Compound; Space group; Case; Functional; Remark; Result; experiment
Li2RuBr6; R-3; -; rVV10; without LO-TO splitting; ω_max(Γ) 268 cm-1; -
Li2HgZrF8; I-4; -; r2SCAN shifted to the HSE06 gap; -; "optical absorption edge at 1 μm⁻¹ (direct transitions only) 6.43 eV; calculated blueshift of the absorption onset from the bandgap 0.30 eV; optical absorption edge at 10 μm⁻¹ (direct transitions only) 7.02 eV; α_dir(589 nm) 0.00 per μm; photovoltaic efficiency limit of a 0.5 μm film from direct optical transitions 0.0 %"; -
Sm(IO3)3; P21/c; -; r2SCAN meta-GGA; -; "elastic shear modulus 20.0 GPa; Young's modulus (Y) 49.9 GPa; ν 0.25; crystal density 5.44 g/cm^3; bulk modulus (K) 31.5 GPa; elastic anisotropy (universal index) 0.79"; Sm(IO3)3 (phase not stated): density 5.58 g/cm³ (calculated X-ray density)
SrZnGaSi5As2; P-3m1; -; HSE06 hybrid DFT; -; calculated E_gap 0.92 eV; -
Al2TiO5; Cmc21; -; HSE06 hybrid DFT; -; "ε∞ 3.61; refractive index (RI) 1.90; birefringence magnitude 0.061; electronic zero-frequency reflectivity R(0) 0.096; electronic part of the polarisability (αel) 9.06 Å³ per formula unit"; Al2TiO5 (orthorhombic, Cmcm): refractive index 2.04 (at 589 nm, greatest principal value)
Mg3TiNi2; Fd-3m; neutral Ti vacancy, Ti-rich; r2SCAN meta-GGA; -; E_f (unrelaxed) 3.10 eV; -
Ti3Ir on InAlAs2(110); -; -; r2SCAN meta-GGA; -; interface energy per unit area 0.09 J/m^2; -
h-WO3; P6/mmm; (10-10) facet, outermost layer a half layer of WO, subsurface 2 O; r2SCAN meta-GGA; -; "displacement of surface tungsten atoms away from the middle of the slab -0.95 Å; displacement of surface oxygen atoms away from the middle of the slab 0.73 Å"; -
CsZn2Bi2; I4/mmm; -; r2SCAN meta-GGA; -; total magnetic moment per atom 0.00 μB per atom; -
CaTaO2N; Pmc21; holes; r2SCAN with spin–orbit coupling; -; "300 K Seebeck coefficient when doped to 1e+18 carriers per cubic centimeter 661 μV/K; 300 K Seebeck coefficient when doped to 1e+19 carriers per cubic centimeter 463 μV/K; 300 K Seebeck coefficient when doped to 1e+20 carriers per cubic centimeter 264 μV/K; 300 K Seebeck coefficient when doped to 1e+21 carriers per cubic centimeter 64 μV/K"; -
Ca3Al2P4; C2/c; (10-1) facet, outermost layer Al, subsurface CaP, from the bulk band edges; r2SCAN meta-GGA; -; surface EA 2.55 eV; -
CrPO4; P-1; -; r2SCAN+U shifted to the HSE06 gap; -; "index of refraction at 589 nm along a principal axis tilted 12° from b 1.74; refractive index at 589 nm for light polarized nearly perpendicular to the ab plane 1.77; refractive index for 589 nm light polarised at an angle of 8° to the a-axis 1.86"; -